Simulation summary

monoclinic Ni2Pt5Co2Pd in P2/m, #10; r2SCAN; volume of the conventional unit cell 136.7 Å³; number of atoms in the cell 10
In2Ga4O9 in P-3c1; r2SCAN; unit cell volume (Z = 2) 318.9 Å³
monoclinic ULi2Te3 in C2/m, #12; PET-OMat-S+D3(BJ) (machine-learned potential); volume of the conventional unit cell (Z = 4) 627.7 Å³
orthorhombic SnSi4CGe4 in Imm2, #44; PBE; cell volume 412.7 Å³; number of atoms in the cell 20
NaMnH3 in R-3m; r2SCAN; unit cell volume (hexagonal axes, 45 atoms) 497.7 Å³; volume per atom 11.06 Å³
cubic SnK2I6 in Fm-3m, #225; r2SCAN+rVV10; unit cell volume 1508 Å³; number of formula units Z 4; volume per atom 41.88 Å³
cubic lithium persulfide (LiS) in Fm-3m, #225; PBE; cell volume V 125.8 Å³; number of atoms in the cell 8
TmAu4 in I4/m; PBE; volume of the unit cell (10 atoms) 191.2 Å³; volume per atom 19.12 Å³